Simulation summary

## ZrO1.938Te0.062 (P2_1/c, no. 14), random-alloy phase
DFT (r2SCAN) results
remark: The cell didn't keep the structure that is given, since its atoms moved up to 0.9 Å from their sites, so its values are those of a distorted form
volume: 12.4 Å³ per atom

## Ba(NH3)2Br2 (R-3m, no. 166)
r2SCAN+rVV10 results
average self-force constant of Ba: 62 N/m
average self-force constant of N: 768 N/m
average self-force constant of H: 268 N/m
average self-force constant of Br: 40 N/m

## TiPd6Cu5 (Cmmm, no. 65)
DFT (r2SCAN) results
titanium 3d density of states at the Fermi energy per eV per titanium atom: 0.66
palladium 4d density of states at the Fermi energy per eV per palladium atom: 0.18
copper 3d density of states at the Fermi energy per eV per copper atom: 0.13

## Sc2HfRh3 (P4/mmm, no. 123)
DFT (r2SCAN) results
450 nm reflectance: 31 %
550 nm reflectance: 37 %
633 nm reflectance: 51 %
650 nm reflectance: 53 %

## CoMnCrO4 (P4_122, no. 91)
r2SCAN+U results
in-plane electron effective mass m*ab: 0.60 m_e
electron effective mass along c: 1.6 m_e

## CaMg2Cu2Sn2 (R-3m, no. 166)
DFT (r2SCAN) results
imaginary dielectric function ε2 (interband only) at 3 eV: 27
imaginary dielectric function ε2 (interband only) at 5 eV: 5.5

## YCoCuSi2 (I-4m2, no. 119)
DFT (r2SCAN) results
stiffness matrix element C11: 230 GPa
stiffness matrix element C12: 64.2 GPa
stiffness matrix element C13: 87.4 GPa
stiffness matrix element C33: 237 GPa
stiffness matrix element C44: 104 GPa
stiffness matrix element C66: 89.5 GPa

## LaSc8 (I4/mmm, no. 139)
DFT (r2SCAN) results
Vzz(La): -0.75 ×10²¹ V/m²
electric field gradient asymmetry η at the lanthanum nucleus: 0.33
unsigned quadrupole coupling constant (QCC) of La: 3.75 MHz
highest nuclear quadrupole resonance frequency of lanthanum: 0.794 MHz

## MoSeS (P-6m2, no. 187)
r2SCAN+rVV10 results
maximum phonon frequency: 461 cm-1
highest Γ-point LO phonon wavenumber: 461 cm-1
⟨ωph⟩: 248 cm-1
Debye temperature θD from the average phonon frequency: 477 K
maximum phonon gap: 32 cm-1
ZPE: 46.2 meV atom⁻¹

## Ho3Rh9Sn3Si2 (P-62m, no. 189)
DFT (r2SCAN) results
unscreened Drude ħω_p: 2.44 eV
minimum Drude plasma frequency over polarization directions: 1.38 eV
lowest plasmon excitation energy: 17.92 eV
solar absorptance αs (opaque): 44 %
T_lum (film thickness 10 nm): 25 %
width of the energy range where the principal components of Re ε differ in sign: 0.00 eV

## Cs2TeI4(101) (I4/mmm, no. 139), 19.3 Å slab
HISS results
computed direct band gap: 2.891 eV

## antiferroelectric NaCN
DFT (r2SCAN) results
energy above the convex hull: 191 meV atom⁻¹
atomisation energy per atom: 4.79 eV atom⁻¹
density ρ: 1.73 g cm⁻³
experiment: NaCN (Fm-3m): density = 1.596 g/cm³

## tetragonal RbN3 (001)/tetragonal CuGaS2 (110) stack, lattice match 2
r2SCAN+rVV10 results
interfacial work of separation: 0.571 J/m2
closest atomic contact across the interface: 2.00 angstrom
interface dipole (ID): -0.729 eV

## BaMgSnSb2 (Cmc21)
HSE06 with spin–orbit coupling results
intrinsic charge-carrier density (ni, 300 K): 2e+20 per cm³
intrinsic charge-carrier density (ni, 600 K): 2.1e+20 per cm³
intrinsic charge-carrier density (ni, 900 K): 2.4e+20 per cm³

## Sc4Ru3Rh (I4/mmm, no. 139)
DFT (r2SCAN) results
wavelength of the reflectance dip: 650 nm
reflectivity at the dip: 36 %

## 2H-SnS2 (P-3m1), electrons
PBEsol on HSE06 bands results
remark: The power factor isn't converged with the carriers' mesh of wavevectors
multivalley density of states effective mass (300 K): 1.8 m_e
300 K effective density of states of the band: 5.8 ×10¹⁹ per cm³
calculated Seebeck coefficient S at 300 K and 1 × 10¹⁸ cm⁻³: -510 uV/K
modeled maximum power factor at 300 K: 12 μW/(cm K²)
high-frequency dielectric constant: 6.70
static dielectric constant ε0: 13.7

## Ba5TaN5 (Pbcm, no. 57)
DFT (r2SCAN) results
energy separation ΔE to the next valence band: 0.00 eV

## Si (110)/Hf2Si interface, with Sb segregated at the interface
DFT (r2SCAN) results
specific interface energy γi: 1.10 J/m2

## V2WMoC3 (Cm, no. 8)
DFT (r2SCAN) results
ρ × λ (worst axis): 16.4 ×10⁻¹⁶ Ω m²

## La2IrIn8 (P4/mmm, no. 123)
DFT (PBEsol) results
formation energy: -0.47 eV atom⁻¹

## Ba3In3Ge2SbO14 (P321, no. 150)
DFT (PBEsol) results
modulus of rigidity (Hill average): 19.96 GPa
Hill Young's modulus EH: 55.61 GPa
single-crystal elastic constant C11: 110.2 GPa
single-crystal elastic constant C12: 75.92 GPa
single-crystal elastic constant C13: 63.21 GPa

## Cs2H2Cl3F (Fmm2, no. 42)
hybrid DFT (HSE06) results
computed band gap Eg: 6.23 eV

## HfMoRu (Pnma, no. 62)
DFT (r2SCAN) results
net magnetic moment μ: 0.00 μB per atom

## TbAs (Fm-3m, no. 225)
DFT (r2SCAN) results
remark: metallic, and in good metals electrons carry most of the heat
electronic contribution to the thermal conductivity at 300 K (Wiedemann–Franz law): 23 W/m-K
Pugh's ductility index (B/G): 1.42
longitudinal sound velocity: 4.53 km s⁻¹
transverse acoustic velocity: 2.73 km s⁻¹
average elastic wave velocity vm: 3.02 km s⁻¹
Debye temperature: 308 K
κph,min: 0.65 W/m-K